DFT results

Compound; Symmetry; Method; Result
Tl₅Ti₂Cl₁₂; C2, no. 5; r2SCAN+U+rVV10; "energy above the convex hull 103 meV/atom; calculated density 4.84 g/cm3; formation enthalpy with spin-orbit coupling -1.368 eV atom⁻¹"
Mg₃₀ZnMnO₃₂; P4/mmm, no. 123; r2SCAN+U; "energy above the convex hull 7 meV/atom; calculated density 3.77 g/cm3"
Sr2AuN; R3m; r2SCAN; "energy above the convex hull 15 meV/atom; crystal binding energy relative to isolated atoms 3.69 eV atom⁻¹; calculated density 6.63 g/cm3; formation enthalpy with spin-orbit coupling -0.709 eV atom⁻¹"
RbNaPaS₃; P2₁/m, no. 11; r2SCAN+rVV10; "energy above the convex hull 59 meV/atom; crystal binding energy relative to isolated atoms 4.70 eV atom⁻¹; calculated density 4.50 g/cm3; formation enthalpy with spin-orbit coupling -1.683 eV atom⁻¹"